Ni₅Ga₆ (#71) by r2SCAN meta-GGA => formation energy -0.37 eV per atom
TaSi (#187) by DFT-LDA => formation energy -0.32 eV per atom
YMn₂B₂ (#139) by MACE-MPA-0 (machine-learned potential) => formation energy -0.41 eV per atom
Sr2MgBi2 (Cmc21) by r2SCAN+rVV10 => formation energy -0.97 eV per atom
InSn₂Br₅ (#140) by r2SCAN+rVV10 => formation energy -0.81 eV per atom
CsAs₂Te (#11) by r2SCAN+rVV10 => formation energy -0.57 eV per atom
SiTe2 (I4/mcm) by WC (remark: doubtful: it includes the strain energy of another functional's geometry) => formation energy 0.27 eV per atom
CaCoCrWSe₆ (#2) by r2SCAN meta-GGA => formation energy -0.83 eV per atom
K₂CdPu₃O₁₂ (#2) by r2SCAN+U => formation energy -2.25 eV per atom
V₂Ni₄Pt₃ (#2) by r2SCAN meta-GGA => formation energy -0.31 eV per atom
Ga₂TaO₅ (#2) by r2SCAN meta-GGA => formation energy -2.42 eV per atom
Na₂CdSn (#194) by optB86b-vdW => formation energy -0.22 eV per atom
YCr₂Si₂ (#139) by r2SCAN meta-GGA => formation energy -0.57 eV per atom
NS₂O (#2) by PBEsol+D3 (remark: doubtful: it includes the strain energy of another functional's geometry) => formation energy -0.21 eV per atom
Mg₇InGa₅ (#44) by r2SCAN meta-GGA => formation energy -0.06 eV per atom
Fe₄As₂O₉ (#150) by r2SCAN+U => formation energy -1.55 eV per atom